{"formula": "B8La", "sg": "R-3m", "xc": "PBE", "total spin moment [μB/formula unit]": 0.00}